Simulation summary

DyNiC2 (space group Amm2) was studied in DFT-r2SCAN (remark: 4f moments left out), where its total magnetic moment per formula unit equals 0.00 μB.
Within DFT-PBE, AlPO4 (space group P6_3mc, No. 186) is found to have a total magnetic moment per formula unit of 0.00 μB.
Within DFT-r2SCAN, MgPt2Al4 (space group R-3m, No. 166) is found to have a total magnetic moment per formula unit of 0.00 μB.
CoPdPt2Cu10 (space group Pm, No. 6) was studied in OFR2 (remark: another spin order may be lower), where its total magnetic moment per formula unit equals 1.84 μB.
Within DFT-r2SCAN, UNiSb2 (space group P4/nmm, No. 129) (remark: not the ground state) is found to have a total magnetic moment per formula unit of 2.21 μB.
Fe(CN)2 (space group P-31m) was studied in DFT-r2SCAN, where its total magnetic moment per formula unit equals 0.00 μB.
Within r²SCAN+U, Na2NiCoF6 (space group P2_1/c, No. 14) is found to have a total magnetic moment per formula unit of 1.0 μB.
Within r²SCAN+U, Cs3K2PuF9 (space group P-3m1) is found to have a total magnetic moment per formula unit of 4.00 μB.